tetragonal CuGaAl4 in I41/amd, no. 141; r2SCAN meta-GGA; Cu 3d orbital occupancy per atom: 9.7; copper 3d band centre (filled states only, Fermi level at zero): -4.63 eV; Ga 4s orbital occupancy per atom: 1.0; gallium 4s band centre (filled states only, Fermi level at zero): -7.73 eV; Ga 4p orbital occupancy per atom: 2.7; gallium 4p band centre (filled states only, Fermi level at zero): -3.97 eV
tetragonal MgAgIn2 in I4/mmm, no. 139; r2SCAN meta-GGA; Ag 4d orbital occupancy per atom: 9.8; silver 4d band centre (filled states only, Fermi level at zero): -5.38 eV; In 5s orbital occupancy per atom: 1.4; indium 5s band centre (filled states only, Fermi level at zero): -5.21 eV; In 5p orbital occupancy per atom: 2.4; indium 5p band centre (filled states only, Fermi level at zero): -3.27 eV
tetragonal CaTa2Al4 in I4/mmm, no. 139; r2SCAN meta-GGA; Ta 5d orbital occupancy per atom: 4.2; tantalum 5d band centre (filled states only, Fermi level at zero): -1.88 eV; Al 3p orbital occupancy per atom: 2.4; aluminum 3p band centre (filled states only, Fermi level at zero): -2.80 eV
YHf2Pt2 in I4/mmm; r2SCAN meta-GGA; Y 4d orbital occupancy per atom: 1.9; yttrium 4d band centre (filled states only, Fermi level at zero): -1.93 eV; Hf 5d orbital occupancy per atom: 3.0; hafnium 5d band centre (filled states only, Fermi level at zero): -2.72 eV; Pt 5d orbital occupancy per atom: 8.8; platinum 5d band centre (filled states only, Fermi level at zero): -4.41 eV
tetragonal TiTaNiPt in P4mm, no. 99; r2SCAN meta-GGA; Ti 3d orbital occupancy per atom: 2.9; titanium 3d band centre (filled states only, Fermi level at zero): -1.96 eV; Ta 5d orbital occupancy per atom: 4.0; tantalum 5d band centre (filled states only, Fermi level at zero): -2.33 eV; Ni 3d orbital occupancy per atom: 8.8; nickel 3d band centre (filled states only, Fermi level at zero): -1.98 eV
orthorhombic IrZn5 in Cmmm, no. 65; r2SCAN meta-GGA; Ir 5d orbital occupancy per atom: 8.7; iridium 5d band centre (filled states only, Fermi level at zero): -2.73 eV; Zn 3d orbital occupancy per atom: 10; zinc 3d band centre (filled states only, Fermi level at zero): -7.85 eV
tetragonal Y3Pd12Ag in P4/mmm, no. 123; r2SCAN meta-GGA; Y 4d orbital occupancy per atom: 1.9; yttrium 4d band centre (filled states only, Fermi level at zero): -2.85 eV; Pd 4d orbital occupancy per atom: 9.4; palladium 4d band centre (filled states only, Fermi level at zero): -2.49 eV; Ag 4d orbital occupancy per atom: 9.8; silver 4d band centre (filled states only, Fermi level at zero): -4.29 eV
orthorhombic AgZnAl6 in Amm2, no. 38; r2SCAN meta-GGA; Ag 4d orbital occupancy per atom: 9.7; silver 4d band centre (filled states only, Fermi level at zero): -6.05 eV; Zn 3d orbital occupancy per atom: 9.9; zinc 3d band centre (filled states only, Fermi level at zero): -8.00 eV; Al 3p orbital occupancy per atom: 2.2; aluminum 3p band centre (filled states only, Fermi level at zero): -4.50 eV
tetragonal Mg2HfS4 in P4122, no. 91; r2SCAN meta-GGA; Hf 5d orbital occupancy per atom: 2.5; S 3p orbital occupancy per atom: 5.1; occupied S 3p band centre relative to the VBM: -1.94 eV
rhombohedral MgRh4Ga3 in R-3m, no. 166; r2SCAN meta-GGA; Rh 4d orbital occupancy per atom: 8.5; rhodium 4d band centre (filled states only, Fermi level at zero): -2.75 eV; Ga 4s orbital occupancy per atom: 1.1; gallium 4s band centre (filled states only, Fermi level at zero): -7.71 eV; Ga 4p orbital occupancy per atom: 2.2; gallium 4p band centre (filled states only, Fermi level at zero): -4.20 eV
TlIn2VCl6 in P21/c; r2SCAN+U+rVV10; V 3d orbital occupancy per atom: 3.4; occupied V 3d band centre relative to the VBM: -2.33 eV; Cl 3p orbital occupancy per atom: 5.4; occupied Cl 3p band centre relative to the VBM: -3.14 eV
cubic Sr6PbO8 in Fm-3m, no. 225; r2SCAN meta-GGA; Pb 6s orbital occupancy per atom: 1.0; occupied Pb 6s band centre relative to the VBM: -6.08 eV; Pb 6p orbital occupancy per atom: 1.0; occupied Pb 6p band centre relative to the VBM: -2.36 eV; O 2p orbital occupancy per atom: 5.3; occupied O 2p band centre relative to the VBM: -0.85 eV
C12H10O4PbS2 in C2/c; r2SCAN+rVV10; Pb 6s orbital occupancy per atom: 1.9; occupied Pb 6s band centre relative to the VBM: -6.25 eV; Pb 6p orbital occupancy per atom: 1.2; occupied Pb 6p band centre relative to the VBM: -3.08 eV; H 1s orbital occupancy per atom: 0.6; occupied H 1s band centre relative to the VBM: -6.09 eV
monoclinic zinc metaarsenite (ZnAs2O4) in P21/c, no. 14; r2SCAN+rVV10; O 2p orbital occupancy per atom: 5.1; occupied O 2p band centre relative to the VBM: -3.27 eV
orthorhombic WOTe7Cl5 in Pcca, no. 54; r2SCAN+rVV10; W 5d orbital occupancy per atom: 3.6; occupied W 5d band centre relative to the VBM: -4.77 eV; O 2p orbital occupancy per atom: 4.7; occupied O 2p band centre relative to the VBM: -5.58 eV; Te 5s orbital occupancy per atom: 1.9; occupied Te 5s band centre relative to the VBM: -11.38 eV
rhombohedral ZnNiF6 in R-3, no. 148; r2SCAN+U; Zn 3d orbital occupancy per atom: 9.9; occupied Zn 3d band centre relative to the VBM: -2.73 eV; Ni 3d orbital occupancy per atom: 7.7; occupied Ni 3d band centre relative to the VBM: -3.65 eV; F 2p orbital occupancy per atom: 5.6; occupied F 2p band centre relative to the VBM: -2.11 eV
CdVCl4 in C2/m; r2SCAN+U+rVV10; Cd 4d orbital occupancy per atom: 10; occupied Cd 4d band centre relative to the VBM: -8.38 eV; V 3d orbital occupancy per atom: 3.6; occupied V 3d band centre relative to the VBM: -0.79 eV; Cl 3p orbital occupancy per atom: 5.6; occupied Cl 3p band centre relative to the VBM: -3.57 eV
monoclinic Co5Si in C2/m, no. 12; r2SCAN meta-GGA; Co 3d orbital occupancy per atom: 7.8; cobalt 3d band centre (filled states only, Fermi level at zero): -3.02 eV; Si 3p orbital occupancy per atom: 3.2; silicon 3p band centre (filled states only, Fermi level at zero): -5.29 eV
orthorhombic MnRhGe in Ima2, no. 46; r2SCAN meta-GGA; Ge 4p orbital occupancy per atom: 3.1; germanium 4p band centre (filled states only, Fermi level at zero): -4.17 eV
orthorhombic La4As3Se in Pmmm, no. 47; r2SCAN+rVV10; La 5d orbital occupancy per atom: 1.9; La 4f orbital occupancy per atom: 0.2; lanthanum 4f band centre (filled states only, Fermi level at zero): -2.16 eV; As 4s orbital occupancy per atom: 1.5; arsenic 4s band centre (filled states only, Fermi level at zero): -10.34 eV; As 4p orbital occupancy per atom: 3.8
orthorhombic IrPdB in Fdd2, no. 43; r2SCAN meta-GGA; Ir 5d orbital occupancy per atom: 7.8; iridium 5d band centre (filled states only, Fermi level at zero): -3.72 eV; Pd 4d orbital occupancy per atom: 9.2; palladium 4d band centre (filled states only, Fermi level at zero): -2.86 eV; B 2p orbital occupancy per atom: 2.5; boron 2p band centre (filled states only, Fermi level at zero): -4.99 eV
tetragonal SrZn2WN4 in I-42m, no. 121; r2SCAN meta-GGA; Zn 3d orbital occupancy per atom: 10; occupied Zn 3d band centre relative to the VBM: -6.09 eV; W 5d orbital occupancy per atom: 3.6; occupied W 5d band centre relative to the VBM: -3.76 eV; N 2p orbital occupancy per atom: 4.5; occupied N 2p band centre relative to the VBM: -2.56 eV
orthorhombic Pt2Al in Pnma, no. 62; r2SCAN meta-GGA; Pt 5d orbital occupancy per atom: 9.1; platinum 5d band centre (filled states only, Fermi level at zero): -3.70 eV; Al 3p orbital occupancy per atom: 2.2; aluminum 3p band centre (filled states only, Fermi level at zero): -4.89 eV
monoclinic RbLiSnCl4 in P21/m, no. 11; r2SCAN+rVV10; Rb 4p orbital occupancy per atom: 6.0; occupied Rb 4p band centre relative to the VBM: -9.35 eV; Sn 5s orbital occupancy per atom: 1.9; occupied Sn 5s band centre relative to the VBM: -4.31 eV; Sn 5p orbital occupancy per atom: 1.3; Cl 3p orbital occupancy per atom: 5.6
tetragonal ThZrGe2O8 in I-4m2, no. 119; r2SCAN meta-GGA; Ge 4s orbital occupancy per atom: 0.5; occupied Ge 4s band centre relative to the VBM: -6.79 eV; Ge 4p orbital occupancy per atom: 0.9; occupied Ge 4p band centre relative to the VBM: -3.85 eV; O 2p orbital occupancy per atom: 4.9; occupied O 2p band centre relative to the VBM: -2.16 eV
monoclinic Ra6Po5 in C2/m, no. 12; r2SCAN+rVV10; Po 6p orbital occupancy per atom: 5.4; occupied Po 6p band centre relative to the VBM: -2.83 eV
orthorhombic Cs3B3O4(OH)4·2H2O in Cmc21, no. 36; r2SCAN meta-GGA; O 2p orbital occupancy per atom: 5.0; occupied O 2p band centre relative to the VBM: -3.07 eV
tetragonal YFe2GeSi in I4mm, no. 107; r2SCAN meta-GGA; Ge 4p orbital occupancy per atom: 3.2; germanium 4p band centre (filled states only, Fermi level at zero): -3.36 eV; Si 3p orbital occupancy per atom: 3.1; silicon 3p band centre (filled states only, Fermi level at zero): -3.48 eV
tetragonal LaZnGa2Al in I-4m2, no. 119; r2SCAN meta-GGA; La 5d orbital occupancy per atom: 2.3; lanthanum 5d band centre (filled states only, Fermi level at zero): -2.71 eV; La 4f orbital occupancy per atom: 0.2; lanthanum 4f band centre (filled states only, Fermi level at zero): -1.72 eV; Zn 3d orbital occupancy per atom: 9.9; zinc 3d band centre (filled states only, Fermi level at zero): -7.92 eV
Ca4BiNTe in Cmcm; r2SCAN+rVV10; Bi 6s orbital occupancy per atom: 1.8; occupied Bi 6s band centre relative to the VBM: -10.01 eV; Bi 6p orbital occupancy per atom: 5.0; occupied Bi 6p band centre relative to the VBM: -1.36 eV; N 2p orbital occupancy per atom: 4.9; occupied N 2p band centre relative to the VBM: -1.65 eV
monoclinic YAg2BiS4 in P2/m, no. 10; r2SCAN meta-GGA; Ag 4d orbital occupancy per atom: 9.9; occupied Ag 4d band centre relative to the VBM: -3.36 eV; Y 4d orbital occupancy per atom: 1.7; Bi 6s orbital occupancy per atom: 2.0; occupied Bi 6s band centre relative to the VBM: -10.51 eV; Bi 6p orbital occupancy per atom: 2.1
monoclinic C6H4Ag2AsNO6 in P21, no. 4; r2SCAN+rVV10; As 4p orbital occupancy per atom: 1.4; occupied As 4p band centre relative to the VBM: -5.98 eV; O 2p orbital occupancy per atom: 4.7; occupied O 2p band centre relative to the VBM: -4.49 eV; N 2p orbital occupancy per atom: 1.8; occupied N 2p band centre relative to the VBM: -9.24 eV